[r2SCAN meta-GGA] Na₂TcCl₂F₄ (space group No. 12): electron DOS mass mde = 6.3 m₀, 300 K effective density of conduction-band states NC = 3.9e+20 cm⁻³, gap to the next-higher conduction band in the same spin channel = 0.03 eV, energy distance to the bottom of the conduction band of opposite spin = 0.58 eV, hole effective mass mp* = 2.6 m₀, hole density-of-states effective mass = 2.7 m₀
[revTPSS] Ba2AuO2I (space group R-3m), (11-20) surface, 8.7 Å film: calculated electronic band gap = 2.34 eV
[r2SCAN meta-GGA] PdAg4Zn15 (space group P4/mmm): mean net atomic charge of Pd from Bader analysis = -0.65 e, mean net atomic charge of Ag from Bader analysis = -0.38 e, mean net atomic charge of Zn from Bader analysis = 0.14 e
[r2SCAN+rVV10] Re (0001)/BaO-terminated BaZrO₃ (001) interface (remark: the interface didn't stay intact; this method failed a lab check: a work of adhesion's change between two substrates): interfacial cleavage energy = 0.93 J m⁻², effective work of adhesion min(W_sep, 2γ_metal) = 0.93 J m⁻², contact angle (CA) = 135 deg
[r2SCAN+rVV10] PbClF (001) (P4/nmm) covered by PtF₄ (100) (Fdd2): work of separation (WoS) = 0.718 J m⁻², shortest interatomic distance across the interface = 2.29 Å, interfacial dipole = 2.57 eV
[r2SCAN meta-GGA] ZnMoN₂ (space group No. 194), (101̄0) biaxial strain, ε∥ = +1.5%, ε⊥ = 0: min. optical phonon freq. at Γ (imag. as negative) = 54.60 cm⁻¹
[r2SCAN meta-GGA] TaRu (space group No. 123), -1% (100) biaxial strain: R(589 nm) = 48.74 %, refractive index n (λ = 589 nm) = 3.888, Im(ñ) at 589 nm = 2.539, refractive index n (λ = 193 nm) = 1.604, Im(ñ) at 193 nm = 3.366
[r2SCAN+rVV10 shifted to the HSE06 gap] C₈H₁₃NO₅S (space group No. 36): direct absorption edge (α = 1 μm⁻¹) = 4.96 eV, calculated absorption onset relative to the band gap = 0.07 eV, direct absorption edge (α = 10 μm⁻¹) = 5.38 eV, direct absorption coefficient at 589 nm = 0.00 per μm, theoretical maximum power conversion efficiency of a 0.5 μm thick solar cell from direct absorption = 0.0 %